## Mo2C (space group R-3m), (11-20) surface, 5.9 Å film
PBEsol+DMFT results
Sommerfeld coefficient γ: 6.927 mJ/(mol K²)

## MnGa (space group I4/mmm)
r²SCAN results
energy above the convex hull: 119 meV per atom
cohesive energy (E<sub>coh</sub>): 3.15 eV/atom
DOS at the Fermi level: 0.63 per eV per atom
γ<sub>bare</sub>: 2.98 mJ/(mol K²)
mass per unit volume: 6.55 g/cm^3

## MgHfCoGa (space group F-43m), on the lattice of MgHfRhGa
PBEsol+DMFT results
Sommerfeld coefficient γ: 14.688 mJ/(mol K²)

## Cu<sub>3</sub>Zn<sub>4</sub>Al (space group C2/m)
r²SCAN results
energy above the convex hull: 37 meV per atom
cohesive energy (E<sub>coh</sub>): 2.75 eV/atom
DOS at the Fermi level: 0.18 per eV per atom
γ<sub>bare</sub>: 3.44 mJ/(mol K²)
mass per unit volume: 7.70 g/cm^3

## TlMn<sub>2</sub>Se<sub>4</sub> (space group P2/m)
r2SCAN+rVV10 results
energy above the convex hull: 29 meV per atom
cohesive energy (E<sub>coh</sub>): 3.52 eV/atom
DOS at the Fermi level: 0.39 per eV per atom
γ<sub>bare</sub>: 6.51 mJ/(mol K²)
mass per unit volume: 5.94 g/cm^3
energy of formation including the spin-orbit interaction: -0.631 eV/atom

## half-Heusler LuNiSb (space group F-43m), at 4 GPa
GGA-PBEsol results
lowest zone-center optical phonon frequency (negative if imaginary): 170.8 cm⁻¹
coefficient of linear expansion at room temperature averaged over the three principal axes: 8.723 ppm/K
average Grüneisen parameter at room temperature: 1.582
molar heat capacity at constant pressure and 300 K: 72.06 J/(mol K)
S(298.15 K): 103.08 J/(mol K)

## Pd<sub>4</sub>PtSn (space group Cmmm)
r²SCAN results
energy above the convex hull: 33 meV per atom
cohesive energy (E<sub>coh</sub>): 4.54 eV/atom
DOS at the Fermi level: 0.57 per eV per atom
γ<sub>bare</sub>: 8.10 mJ/(mol K²)
mass per unit volume: 13.03 g/cm^3
energy of formation including the spin-orbit interaction: -0.308 eV/atom

## V<sub>2</sub>NiPd<sub>3</sub> (space group Pmm2)
r²SCAN results
energy above the convex hull: 34 meV per atom
cohesive energy (E<sub>coh</sub>): 4.64 eV/atom
DOS at the Fermi level: 0.62 per eV per atom
γ<sub>bare</sub>: 8.70 mJ/(mol K²)
mass per unit volume: 9.73 g/cm^3

## Si<sub>2</sub>Se (space group Cmcm)
r2SCAN+rVV10, harmonic results
upper-to-lower edge frequency ratio of the lowest phonon band gap (r2SCAN, 1 if no gap): 1
phonon zero-point energy computed with the r2SCAN functional: 51.0 meV per atom
r2SCAN vibrational entropy at 298 K: 79.2 J/(mol K)

## Sc2AuZn2 (space group Cm)
r²SCAN results
energy above the convex hull: 51 meV per atom
cohesive energy (E<sub>coh</sub>): 3.42 eV/atom
DOS at the Fermi level: 0.61 per eV per atom
γ<sub>bare</sub>: 7.15 mJ/(mol K²)
mass per unit volume: 7.55 g/cm^3
energy of formation including the spin-orbit interaction: -0.558 eV/atom

## Ba4AsP2 (space group I-42d)
r2SCAN+rVV10 results
energy above the convex hull: 62 meV per atom
cohesive energy (E<sub>coh</sub>): 3.97 eV/atom
DOS at the Fermi level: 1.01 per eV per atom
γ<sub>bare</sub>: 16.59 mJ/(mol K²)
mass per unit volume: 4.86 g/cm^3

## Au7Ga2 with Cu on 2 of 21 Au sites and In on 2 of 6 Ga sites
r²SCAN results
volume change on formation from the elements: -4.89 %
formation enthalpy: -0.0866 eV/atom
reaction energy for formation from competing phases: 0.029 eV/atom

## Ca<sub>2</sub>(O<sub>2</sub>)Br<sub>3</sub> (space group C2/m)
r2SCAN+rVV10 results
heat capacity C<sub>v</sub> at 50 K: 65.1 J/(mol K)
heat capacity C<sub>v</sub> at 100 K: 114.8 J/(mol K)
heat capacity C<sub>v</sub> at 200 K: 147.7 J/(mol K)
heat capacity C<sub>v</sub> at 298 K: 157.5 J/(mol K)
heat capacity C<sub>v</sub> at 600 K: 168.0 J/(mol K)
heat capacity C<sub>v</sub> at 1000 K: 172.2 J/(mol K)

## MnCoB<sub>2</sub> (space group Amm2)
r²SCAN results
energy above the convex hull: 64 meV per atom
cohesive energy (E<sub>coh</sub>): 5.40 eV/atom
DOS at the Fermi level: 0.40 per eV per atom
γ<sub>bare</sub>: 3.76 mJ/(mol K²)
mass per unit volume: 6.82 g/cm^3

## Zr<sub>3</sub>Ti<sub>2</sub>Ga<sub>3</sub> (space group P6<sub>3</sub>/mcm)
r²SCAN results
energy above the convex hull: 0.0 meV per atom
cohesive energy (E<sub>coh</sub>): 4.96 eV/atom
DOS at the Fermi level: 0.62 per eV per atom
γ<sub>bare</sub>: 11.76 mJ/(mol K²)
mass per unit volume: 6.43 g/cm^3

## TiNiAu (space group I4mm)
r²SCAN results
energy above the convex hull: 10 meV per atom
cohesive energy (E<sub>coh</sub>): 4.72 eV/atom
DOS at the Fermi level: 0.41 per eV per atom
γ<sub>bare</sub>: 2.88 mJ/(mol K²)
mass per unit volume: 11.62 g/cm^3
energy of formation including the spin-orbit interaction: -0.492 eV/atom

## Se<sub>88</sub>Si<sub>12</sub> glass
r2SCAN+rVV10 results
remark: a learned potential made the glass
vibrational entropy at room temperature: 4.97 k_B per atom
zero-point energy per atom: 29.7 meV per atom

## SiO<sub>2</sub>–Al<sub>2</sub>O<sub>3</sub>–B<sub>2</sub>O<sub>3</sub>–TiO<sub>2</sub> glass (67.9 mol% SiO<sub>2</sub>, 16.7 mol% Al<sub>2</sub>O<sub>3</sub>, 6.8 mol% B<sub>2</sub>O<sub>3</sub>, 8.6 mol% TiO<sub>2</sub>)
r2SCAN+rVV10 results
remark: a learned potential made the glass; the cells have voids
vibrational entropy at room temperature: 1.71 k_B per atom
zero-point energy per atom: 102 meV per atom

## BaRhZn2 (space group Cmcm)
r²SCAN results
energy above the convex hull: 12 meV per atom
cohesive energy (E<sub>coh</sub>): 2.99 eV/atom
DOS at the Fermi level: 0.63 per eV per atom
γ<sub>bare</sub>: 5.96 mJ/(mol K²)
mass per unit volume: 6.75 g/cm^3

## La<sub>2</sub>Rh<sub>3</sub>PtSi<sub>4</sub> (space group P-4m2)
r²SCAN results
energy above the convex hull: 64 meV per atom
cohesive energy (E<sub>coh</sub>): 5.94 eV/atom
DOS at the Fermi level: 0.54 per eV per atom
γ<sub>bare</sub>: 12.7 mJ/(mol K²)
mass per unit volume: 8.40 g/cm^3
energy of formation including the spin-orbit interaction: -1.081 eV/atom

## Sr2Pt3Al9 (space group C2/c)
r²SCAN results
energy above the convex hull: 11 meV per atom
cohesive energy (E<sub>coh</sub>): 4.59 eV/atom
DOS at the Fermi level: 0.17 per eV per atom
γ<sub>bare</sub>: 5.5 mJ/(mol K²)
mass per unit volume: 6.73 g/cm^3
energy of formation including the spin-orbit interaction: -0.800 eV/atom

## V3B4 (space group Immm)
r2SCAN, harmonic results
r2SCAN vibrational entropy at 298 K: 75.6 J/(mol K)
highest zone-centre mode frequency from r²SCAN, neglecting LO–TO splitting: 911 cm⁻¹
r2SCAN imaginary soft-mode frequency (most negative value, 0 if none): 0 cm⁻¹
lowest zone-center optical phonon frequency from r2SCAN (imaginary modes shown as negative): 250 cm⁻¹
centre of gravity of the r²SCAN vibrational density of states: 507 cm⁻¹
phonon zero-point energy computed with the r2SCAN functional: 94.3 meV per atom

## CuCdGaS3 (space group Cm)
r2SCAN, harmonic, at constant volume results
harmonic heat capacity C<sub>V</sub> at 298 K (r2SCAN): 136.2 J/(mol K)

## TmIr3B2 (space group P6/mmm)
r²SCAN results
remark: 4f levels left out
energy above the convex hull: 5 meV per atom
DOS at the Fermi level: 0.28 per eV per atom
γ<sub>bare</sub>: 3.90 mJ/(mol K²)
mass per unit volume: 16.09 g/cm^3
energy of formation including the spin-orbit interaction: -0.751 eV/atom